Computed values

Mg at the Ga position (Mg_Ga) in Ga8As7P (F-43m) (at (0.62, 0.62, 0.62), Wyckoff 16e, for the growth condition that minimizes the defect's E_f) was studied in r²SCAN with HSE06 band edges, where its defect formation energy at the valence band maximum (q = 0) equals 0.96 eV and its defect formation energy at the valence band maximum (q = -1) equals 0.99 eV.
Fe5Ni2Ir (I4/mmm) was studied in r2SCAN, where its elastic stiffness constant C11 equals 287 GPa, its elastic stiffness constant C12 equals 125 GPa, its elastic stiffness constant C13 equals 180 GPa, its elastic stiffness constant C33 equals 245 GPa, its elastic stiffness constant C44 equals 114 GPa and its elastic stiffness constant C66 equals 92.5 GPa.
Within r²SCAN + SOC, the Ta-Fe-Ru-Zn compound TaFeRuZn (F-43m) is found to have a m_L(Fe) with spins along the c direction of 0.048 μB and a m_orb(Fe) for M ∥ a of 0.057 μB.
Within r2SCAN, Zr4BN2 (Cmcm) is found to have a lattice parameter along the a axis of 3.325 Å, a lattice constant b of 10.74 Å and a unit-cell parameter c of 11.18 Å.
Within r2SCAN, the La-Zn-Al compound La3Zn2Al3 (Cmcm) is found to have a bulk modulus B of 54 GPa.
barium rhodium antimonide (Ba6RhSb2) (P-62m) was studied in r²SCAN+rVV10, where its Rh-site field-gradient asymmetry parameter equals 0.00, its principal component of the electric field gradient at the antimony site equals -2.35 ×10²¹ V/m², its Sb-site field-gradient asymmetry parameter equals 0.00, its magnitude of C_Q(Sb) equals 30.9 MHz and its highest ν_NQR(Sb) equals 9.27 MHz.
Within r2SCAN, the Ba-Cd-Bi compound BaCdBi2 (I4/mmm) is found to have a calculated bandgap of 0.00 eV.
Within r²SCAN with HSE06 band edges, La at the Sr position (La_Sr) in Sr2CN2Cl2 (C2/m) is found to have a transition level ε(+/-) measured from the VBM of 4.42 eV and a transition level ε(+/-) measured down from the CBM of 1.05 eV.
the Sr-Rh-Au-In compound Sr8RhAu2In (P2/m) was studied in r2SCAN, where its N_4d(E_F) of Sr in states/(eV·Sr atom) equals 0.53, its N_4d(E_F) of Rh in states/(eV·Rh atom) equals 0.17, its N_5d(E_F) of Au in states/(eV·Au atom) equals 0.016, its N_5s(E_F) of In in states/(eV·In atom) equals 0.062 and its N_5p(E_F) of In in states/(eV·In atom) equals 1.22.
Within r2SCAN, the V-Mn-Ir compound VMn2Ir (Fm-3m) is found to have a shortest Mn–Ir distance of 2.61 Å and a shortest V–Mn distance of 2.61 Å.
Si0.56La0.36Al0.08O1.78 glass was studied in r²SCAN+rVV10 (remark: a learned potential made the glass), where its Cahill-Pohl minimum thermal conductivity at room temperature equals 0.91 W/(m K), its Cahill-Pohl minimum thermal conductivity at high temperature equals 1.0 W/(m K), its compressional wave velocity equals 5.07 km s⁻¹ and its transverse sound velocity equals 2.76 km s⁻¹.
Within r²SCAN+rVV10, In2Se3-tet/Bi2Se3 bilayer (remark: unreliable, as it has next to no gap) is found to have a binding energy between the layers of 12.70 meV/Å² and a van der Waals gap of 3.384 Å.
francium radium niobium oxide (Fr2RaNb2O7) (C2/m) was studied in r2SCAN, where its magnitude of C_Q(Nb) equals 93.4 MHz and its highest ν_NQR(Nb) equals 15.5 MHz.
LiNi12O13 (R-3) (double counting: following, bands: r2scan, kelvin: 600, wavelength: 5000) was studied in r²SCAN+DMFT at 600 K with no U on the anions, where its paramagnetic gap from the DMFT optics calculation equals 0.0 eV, its reflectance at a wavelength of 5000 nm from dynamical mean-field theory equals 70 %, its DMFT-calculated linear absorption coefficient for 5000 nm light equals 12.2 per μm, its DMFT optical spectral weight below 0.5 eV relative to band theory equals 6 %, its DMFT solar absorptance of a flat surface equals 86 % and its DMFT-calculated visible light transmission (VLT) through a 10 nm metal layer equals 87 %.
Within LDA, titanium cobalt silicide (TiCo2Si) (Fm-3m) is found to have a mean density of states in a window of roughly ±0.2 eV centred on E_F of 0.875 states/eV per atom, an avg. Fermi velocity v_F of 1.910 10⁵ m/s, a near-E_F spin polarization of -10.33 % and a largest on-site spin moment of 0.747 μB.
Within r2SCAN, the Ba-Zn-Ga compound Ba2Zn3Ga (Fmmm) is found to have a shear modulus μ of 7.0 GPa, an elastic modulus of 19.7 GPa, a Poisson's ratio of 0.40, a density of 5.22 g cm⁻³, a bulk modulus −V(∂P/∂V) of 32.0 GPa and a universal anisotropic index of 4.4.
Within r2SCAN, Ba2PdAg3In4 (P-4m2) is found to have a plasma frequency ω_p of 4.49 eV, an RMS Fermi velocity of 5.88 ×10⁵ m/s, an electrical resistivity times electron MFP of 15.5 ×10⁻¹⁶ Ω m², a minimum unscreened plasma frequency of 3.58 eV, a ħω_p (max) of 4.88 eV and an electrical resistivity times electron mean free path (ρ·λ) for transport along the best axis of 13.0 ×10⁻¹⁶ Ω m².
Within r2SCAN, niobium nitride (Nb4N5) (I4/m) is found to have a formation energy of -1.23 eV atom⁻¹.
Within r2SCAN, the complex formed by C at the O position and a Cu interstitial (C_O–Cu_i) in monoclinic hafnia (remark: C_O–Cu_i(+5) may not be converged; the host may rearrange around C_O–Cu_i(+4); a level of C_O–Cu_i may be missing) is found to have a transition level ε(5+/4+) measured from the VBM of 1.73 eV.
niobium chromium silicide (Nb2Cr3Si) (P63/mmc) was studied in r2SCAN, where its formation energy equals -0.23 eV atom⁻¹.
Within r2SCAN, titanium pyroarsenate (C2/c) is found to have a Froehlich coupling parameter of the electron polaron of 3.21, a binding energy of the electron polaron of 262 meV, an electron polaron effective mass of 3.0 mₑ, a Fröhlich electron-phonon coupling parameter for holes of 5.84 and an effective LO phonon energy ħω_LO of 78 meV.
Within r²SCAN+rVV10, Bi3TeSe3 (P21/m) is found to have a N_6s(E_F) of Bi in states/(eV·Bi atom) of 0.010, a N_6p(E_F) of Bi in states/(eV·Bi atom) of 0.59, a N_5s(E_F) of Te in states/(eV·Te atom) of 0.059, a N_5p(E_F) of Te in states/(eV·Te atom) of 0.14 and a N_4p(E_F) of Se in states/(eV·Se atom) of 0.11.
Within r2SCAN, Ca3Ag3Zn8 (Immm) is found to have an unscreened intraband plasma energy of 4.84 eV, a smallest principal Drude plasma energy ħω_p of 4.41 eV, a lowest bulk plasmon energy of 10.64 eV, a localized surface plasmon resonance quality factor −ε_1/ε_2 at 633 nm of 1.3, an α_s (opaque sample) of 24 % and a daylight transmission at 10 nm thickness of 29 %.
The (110) surface of Mn3FeAl4 (P4/mmm) was studied in r2SCAN, where its work function φ equals 4.52 eV.
Within r²SCAN+rVV10, calcium lanthanum magnesium nitride (CaLa2MgN) (P4/mmm) is found to have a magnitude of C_Q(La) of 149 MHz, a highest ν_NQR(La) of 31.6 MHz, a principal component of the electric field gradient at the magnesium site of 0.37 ×10²¹ V/m², a Mg-site field-gradient asymmetry parameter of 0.00, a magnitude of C_Q(Mg) of 1.80 MHz and a highest ν_NQR(Mg) of 0.539 MHz.
Within RPA+ on r²SCAN's orbitals, migration of the Br interstitial in wurtzite gallium nitride (singly negative) (remark: this method missed its lab check) is found to have a 3D migration barrier of 1.49 eV.
titanium disulfide (P63mc) ((0001) in-plane biaxial strain of +2.4%) was studied in LDA, where its lowest ω_opt(Γ) (< 0 if imaginary) equals 27.64 cm⁻¹.
rubidium sodium calcium iodide (RbNaCa2I6) (R3) was studied in r²SCAN+rVV10, where its magnitude of C_Q(Na) equals 0.272 MHz and its highest ν_NQR(Na) equals 0.136 MHz.
Within r2SCAN, the Mg-Zr-Zn compound MgZrZn2 (P4/mmm) is found to have a formation energy of -0.22 eV atom⁻¹.
Within HSE06 + SOC, electrons in Rb3Cd2Cl7 (I4/mmm) is found to have a S (900 K, doping 1e+18 cm⁻³) of -543 μV/K, a S (900 K, doping 1e+19 cm⁻³) of -346 μV/K and a S (900 K, doping 1e+20 cm⁻³) of -156 μV/K.
Within r²SCAN+rVV10, niobium tribromide (P-1) is found to have an average partial charge on niobium by Bader partitioning of 1.57 e and an average partial charge on bromine by Bader partitioning of -0.52 e.
lithium hafnium bromide (Li2HfBr6) (P-31c) was studied in r²SCAN+rVV10 shifted to the HSE06 gap, where its long-wavelength index of refraction equals 1.96, its high-frequency relative permittivity equals 3.83, its refractive index n (λ = 589 nm) equals 2.02, its zero-frequency electronic birefringence Δn(0) equals 0.017, its birefringence Δn at 589 nm equals 0.017 and its V_d equals 22.